Computed values

Task: estimate the r2SCAN result for cubic Cs4SrU3O12 (#229).
Answer: ⟨V_Bader⟩(Cs) 29.2 Å³, ⟨V_Bader⟩(Sr) 17.0 Å³, ⟨V_Bader⟩(U) 14.5 Å³ and ⟨V_Bader⟩(O) 14.6 Å³

Task: estimate the r2SCAN result for orthorhombic Ta2Nb10InSn3 (#47).
Answer: ⟨V_Bader⟩(Ta) 18.1 Å³, ⟨V_Bader⟩(Nb) 17.5 Å³, ⟨V_Bader⟩(In) 20.8 Å³ and ⟨V_Bader⟩(Sn) 22.0 Å³

Q: What does r2SCAN give for YSc2Ni (Pnma)?
A: The ⟨V_Bader⟩(Y) is 20.3 Å³, the ⟨V_Bader⟩(Sc) is 18.9 Å³ and the ⟨V_Bader⟩(Ni) is 32.1 Å³.

Q: What does r2SCAN+rVV10 give for triclinic C26H31N3O6 (#1)?
A: The ⟨V_Bader⟩(C) is 9.1 Å³, the ⟨V_Bader⟩(H) is 6.5 Å³, the ⟨V_Bader⟩(O) is 16.6 Å³ and the ⟨V_Bader⟩(N) is 10.3 Å³.

Task: estimate the r2SCAN+rVV10 result for rhombohedral La6ScTe8 (#148).
Answer: ⟨V_Bader⟩(La) 25.1 Å³, ⟨V_Bader⟩(Sc) 13.1 Å³ and ⟨V_Bader⟩(Te) 41.6 Å³

Task: estimate the r2SCAN result for orthorhombic Hf2Ir2Al (#71).
Answer: ⟨V_Bader⟩(Hf) 13.8 Å³, ⟨V_Bader⟩(Ir) 26.9 Å³ and ⟨V_Bader⟩(Al) 7.2 Å³

Q: What does r2SCAN give for NpNi (Fd-3m)?
A: The ⟨V_Bader⟩(Np) is 17.4 Å³ and the ⟨V_Bader⟩(Ni) is 12.5 Å³.

Q: What does r2SCAN give for rhombohedral Rb2UTe3O12 (#166)?
A: The ⟨V_Bader⟩(Rb) is 30.1 Å³, the ⟨V_Bader⟩(U) is 15.6 Å³, the ⟨V_Bader⟩(Te) is 9.1 Å³ and the ⟨V_Bader⟩(O) is 15.8 Å³.

Q: What does r2SCAN+rVV10 give for triclinic C18H20O (#2)?
A: The ⟨V_Bader⟩(C) is 10.3 Å³, the ⟨V_Bader⟩(H) is 6.5 Å³ and the ⟨V_Bader⟩(O) is 13.7 Å³.

Task: estimate the r2SCAN result for orthorhombic MgRhGe2 (#63).
Answer: ⟨V_Bader⟩(Mg) 6.2 Å³, ⟨V_Bader⟩(Rh) 21.7 Å³ and ⟨V_Bader⟩(Ge) 19.1 Å³

Task: estimate the r2SCAN+rVV10 result for orthorhombic Cs2SiAs2 (#72).
Answer: ⟨V_Bader⟩(Cs) 40.4 Å³, ⟨V_Bader⟩(Si) 13.8 Å³ and ⟨V_Bader⟩(As) 40.1 Å³

Q: What does r2SCAN give for orthorhombic LaCu6Au6 (#71)?
A: The ⟨V_Bader⟩(La) is 19.1 Å³, the ⟨V_Bader⟩(Cu) is 11.8 Å³ and the ⟨V_Bader⟩(Au) is 19.8 Å³.

Q: What does r2SCAN give for hexagonal MoRu3 (#187)?
A: The ⟨V_Bader⟩(Mo) is 13.6 Å³ and the ⟨V_Bader⟩(Ru) is 14.2 Å³.

Task: estimate the r2SCAN result for orthorhombic Cu3Zn (#44).
Answer: ⟨V_Bader⟩(Cu) 12.0 Å³ and ⟨V_Bader⟩(Zn) 11.8 Å³

Task: estimate the r2SCAN result for monoclinic Na7Y2(P3O10)(P2O7)2 (#13).
Answer: ⟨V_Bader⟩(Na) 9.2 Å³, ⟨V_Bader⟩(Y) 12.2 Å³, ⟨V_Bader⟩(P) 2.8 Å³ and ⟨V_Bader⟩(O) 17.1 Å³

Task: estimate the r2SCAN result for LaPd3Ge2 (P63/mmc).
Answer: ⟨V_Bader⟩(La) 22.2 Å³, ⟨V_Bader⟩(Pd) 18.2 Å³ and ⟨V_Bader⟩(Ge) 17.9 Å³